C₁₆H₃₂N₆NiO₁₄ in P1̄, triclinic | r²SCAN+rVV10 | conduction-band effective mass 6° off the bc-plane normal 5.2 m_0 | effective electron mass at 12° to the [011] direction 20 m_0
Y₂ScIn in Imm2, orthorhombic | r2SCAN meta-GGA | imaginary part of the interband dielectric function at 3 eV 11 | imaginary part of the interband dielectric function at 5 eV 6.1
Pd₂Ni in Immm, orthorhombic, (110)-oriented surface, d_slab = 10.8 Å | PBEsol+DMFT | highest long-lived on-site d-electron moment in the paramagnetic (PM) phase 0.904 μB | largest equal-time local magnetic moment of any d shell 1.055 μB
YPu3N4 in Cmmm | r2SCAN meta-GGA | ΔHf -1.67 eV/atom
Cu₂C₃S₃ in P1̄, triclinic | r2SCAN meta-GGA | Cu-projected mean phonon frequency 132 cm^-1 | C-projected mean phonon frequency 836 cm^-1 | S-projected mean phonon frequency 305 cm^-1
La₃ONS₂ in C2/m, monoclinic, oxygen vacancy defect | r²SCAN with HSE06 band edges (remark: further charges may be stable) | zero-phonon line (ZPL) for hole capture at q = +1 2.01 eV | lattice relaxation energy for hole capture by the +1 charge state 0.61 eV | ⟨ħω⟩ (h⁺ capture, initial q = +1) 37 meV | Huang–Rhys factor (lower bound) for hole capture in the +1 charge state 16.5 | classical activation energy for non-radiative capture of a hole by the defect with charge +1 0.80 eV | photoluminescence peak energy for radiative recombination of a valence-band hole with the defect in charge state +1 1.40 eV
TmOI in P4/nmm, tetragonal, iodine-site tellurium, in the growth limit that most favours this defect | r²SCAN+rVV10 with HSE06 band edges | E_form (EF at midgap) 0.51 eV
LiAuH₂ in R3̄m, rhombohedral | vdW-DF2 | Debye characteristic temperature from elastic data 209.7 K
Co2NiGe in I4/mmm | r2SCAN meta-GGA | net magnetization 0.92 T | spin polarization at the Fermi level -45 %
Y₂Ni₃AuGe₄ in P4̄m2, tetragonal | r2SCAN meta-GGA | Y 4d PDOS at EF (states/eV/Y atom) 0.50 | Ni 3d PDOS at EF (states/eV/Ni atom) 0.52 | Au 5d PDOS at EF (states/eV/Au atom) 0.13 | Ge 4s PDOS at EF (states/eV/Ge atom) 0.048 | Ge 4p PDOS at EF (states/eV/Ge atom) 0.27
Ti₃B₈O₆N₈ in P3̄, trigonal | r2SCAN meta-GGA | volume 10.4 Å^3/atom
Cu₂O in Imma, orthorhombic, hole-type charge carriers | HSE06+SOC | thermopower at 600 K for a doping level of 1e+18 cm⁻³ 733 uV/K | thermopower at 600 K for a doping level of 1e+19 cm⁻³ 544 uV/K | thermopower at 600 K for a doping level of 1e+20 cm⁻³ 348 uV/K | thermopower at 600 K for a doping level of 1e+21 cm⁻³ 174 uV/K